With r²SCAN+rVV10, we obtain for BaY<sub>2</sub>Se<sub>4</sub> (Pnma, orthorhombic) a volume of the conventional unit cell (Z = 4) of 803.9 Å³.

Calculations on CuW<sub>2</sub>O<sub>6</sub> (P4mm, tetragonal) with r2SCAN yield a volume of the conventional unit cell of 992.9 Å³, a number of atoms in the cell of 72 and a volume per atom of 13.79 Å³.

With r2SCAN, we obtain for IrNb<sub>4</sub>S<sub>8</sub> (P6<sub>3</sub>/mmc, hexagonal) a volume of the conventional unit cell of 462.0 Å³ and a number of atoms in the cell of 26.

Calculations on Bi<sub>3</sub>SbSeTe<sub>5</sub> (Pm, monoclinic) with HSE06+D3 yield a volume of the conventional unit cell (10 atoms) of 330.1 Å³.